Computed values

## AlBNP (P3m1)
rev-vdW-DF2 results
unit cell volume (Z = 1): 52.46 Å³
volume per atom: 13.11 Å³

## Ag6V2O5(AsO4)2 (C2/c)
r2SCAN meta-GGA results
unit cell volume (Z = 4): 1216 Å³

## juangodoyite Na2Cu(CO3)2
r2SCAN+U results
cell volume V: 253.4 Å³
number of atoms in the cell: 22
volume per atom: 11.52 Å³

## Ra2SbI (R-3m, #166)
r2SCAN+rVV10 results
unit cell volume (hexagonal axes, 12 atoms): 591.0 Å³
volume per atom: 49.25 Å³

## rock-salt MnO (Fm-3m, #225)
MACE-MPA-0 (machine-learned potential) results
remark: not the ground state
unit cell volume (8 atoms): 93.41 Å³

## MgZnSiO4 (Imma, #74)
rigid-ion Morse (force field) results
volume of the unit cell: 277.2 Å³
number of atoms in the cell: 28

## TbB2 (P6/mmm)
revPBE results
cell volume: 37.44 Å³
number of formula units Z: 1
volume per atom: 12.48 Å³

## Y2HgZrO6 (P2_1/c, #14)
DFT (PBE) results
unit cell volume: 304.8 Å³
number of atoms in the cell: 20

## β-cristobalite-type GeO2 (I-42d, #122)
PET-MAD-S 1.6+D3(BJ) (machine-learned potential) results
unit cell volume (Z = 4): 187.2 Å³

## half-Heusler MgAuSn (F-43m, #216)
r2SCAN meta-GGA results
volume of the unit cell (12 atoms): 267.0 Å³

## CaMnI4 (C2/m)
r2SCAN+rVV10 results
conventional cell volume: 442.3 Å³
number of atoms in the cell: 12

## B2 RuZr (Pm-3m, #221)
DFT (PBE) results
volume of the unit cell (Z = 1): 35.07 Å³
volume per atom: 17.54 Å³